O6 Se2 Zr1 [P2₁/c], temperature: 300 K
functional: r2SCAN
third-order force as a percentage of the second-order force for classical thermal displacements: 15